DFT results

formula  symmetry  functional  BTE-calculated LTC along the a axis at 300 K using r2SCAN [W m⁻¹ K⁻¹]  κ_lat,b (300 K, BTE, r2SCAN) [W m⁻¹ K⁻¹]  κph ∥ c (300 K, BTE, r2SCAN) [W m⁻¹ K⁻¹]  cutoff MFP giving half of the total lattice thermal conductivity at 300 K by the BTE with the r2SCAN meta-GGA [nm]  average lattice thermal conductivity κL at 300 K without isotope scattering (Boltzmann transport equation, r2SCAN) [W m⁻¹ K⁻¹]  4-phonon to total scattering rate ratio for heat-carrying modes (phonon BTE, r2SCAN, 300 K) [%]
bismuth(III) arsenate  I4_1/a  r2SCAN meta-GGA  2.89  2.89  2.00  5.2  2.60  10.2
stannite CuGaS4Zn2  -  r2SCAN meta-GGA  15.91  15.91  16.61  314.3  16.39  14.0
MgCdTeS  R3m  r2SCAN+rVV10  7.84  7.84  5.22  25.7  7.17  23.0
AsCuGa2Te2  I-4m2  r2SCAN meta-GGA  15.33  15.33  9.12  113.3  13.65  13.4
HgZnTe2  Pna21  r2SCAN meta-GGA  0.84  0.89  1.04  60.7  0.93  24.8